* B2 Ge1 Ni1 O6 (space group #148): r²SCAN+U unit-cell volume (hexagonal axes, Z = 3) 257.4 Å³
* K1 O6 Sc1 Zr2 (space group #38): SevenNet-0 (machine-learned potential) unit-cell volume (20 atoms) 292.4 Å³, volume per atom 14.62 Å³
* NbRh2Al3 (space group P4/mmm): HSE06 unit-cell volume (6 atoms) 85.29 Å³
* zinc-blende beryllium telluride: r²SCAN unit-cell volume (Z = 4) 181.0 Å³
* Al4 As7 Ga4 Sb1 (space group #6): PET-OMAD-S (machine-learned potential) unit-cell volume (16 atoms) 375.8 Å³
* Ca2 Ga1 Ir2 Sn3 (space group #8): r²SCAN unit-cell volume (Z = 2) 343.7 Å³
* Ru2ZrIn (space group P4/mmm): r²SCAN unit-cell volume 66.72 Å³, number of atoms in the cell 4
* Li2Ni5Ga3 (space group Cmcm): PBE unit-cell volume (Z = 4) 516.8 Å³
* Ag1 Co2 Se4 (space group #227): r²SCAN unit-cell volume 1070 Å³, number of formula units Z 8, volume per atom 19.11 Å³
* As2 Co2 Li1 (space group #139): r²SCAN unit-cell volume (10 atoms) 148.1 Å³, volume per atom 14.81 Å³
* Hg3 S2 Se1 (space group #156): PW91 unit-cell volume 169.7 Å³, number of formula units Z 1
* Co4 Fe1 Sc5 (space group #123): r²SCAN unit-cell volume 158.7 Å³, number of atoms in the cell 10
* B19 TiAu (space group Pmma): MACE-MPA-0 (machine-learned potential) unit-cell volume 68.05 Å³, number of atoms in the cell 4
* Ca5 N6 Si2 (space group #12): r²SCAN unit-cell volume 370.2 Å³, number of atoms in the cell 26, volume per atom 14.24 Å³
* TiC (titanium(IV) carbide) (space group #187): PET-OMat-S (machine-learned potential) unit-cell volume (2 atoms) 21.52 Å³, volume per atom 10.76 Å³
* Au2 Ga1 Li4 P1 (space group #8): PET-OMat-S (machine-learned potential) unit-cell volume 235.9 Å³, number of atoms in the cell 16, volume per atom 14.75 Å³
* Ta2 W1 (space group #69): PET-OMat-S (machine-learned potential) unit-cell volume 209.7 Å³, number of formula units Z 4
* cubic barium zirconium oxide: PBEsol unit-cell volume 73.05 Å³, number of atoms in the cell 5
* SnS2 (space group Fd-3m): r²SCAN unit-cell volume 1135 Å³, number of formula units Z 16, volume per atom 23.65 Å³
* Ba1 Bi12 Pd4 (space group #204): r²SCAN+rVV10 unit-cell volume (Z = 2) 976.1 Å³, volume per atom 28.71 Å³
* Co2Ni3Si10 (space group I4/mmm): PBEsol unit-cell volume 380.6 Å³, number of atoms in the cell 30
* CuAu-ordered Ga₂PAs: r²SCAN unit-cell volume 86.75 Å³, number of formula units Z 1, volume per atom 21.69 Å³
* CaMgSiO₄ (calcium magnesium orthosilicate) (space group #2): r²SCAN unit-cell volume (56 atoms) 701.7 Å³
* B1 Ni3 Pt7 (space group #38): r²SCAN unit-cell volume 295.5 Å³, number of formula units Z 2, volume per atom 13.43 Å³
* Ag1 Sr4 (space group #87): r²SCAN+D3(BJ) unit-cell volume (Z = 2) 437.7 Å³, volume per atom 43.77 Å³
* C4 Ti3 Zr1 (space group #139): PBEsol unit-cell volume (16 atoms) 170.6 Å³
* Na₆Zn(SO₄)₄·2H₂O (space group #2): r²SCAN+rVV10 unit-cell volume 362.0 Å³, number of atoms in the cell 33
* BaNi7Co2O18 (space group C2/m): r²SCAN+U+rVV10 unit-cell volume (56 atoms) 748.2 Å³
* Ni1 Pt1 (space group #10): EAM (force field) unit-cell volume (12 atoms) 151.5 Å³
* Ge1 Hf2 Si1 (space group #47): PBE unit-cell volume 73.38 Å³, number of formula units Z 1
* As4 In4 S1 Zn1 (space group #160): r²SCAN+rVV10 unit-cell volume (hexagonal axes) 796.6 Å³, number of atoms in the cell 30, volume per atom 26.55 Å³
* Ba1 Cl4 Sn1 (space group #123): r²SCANh unit-cell volume (Z = 1) 179.7 Å³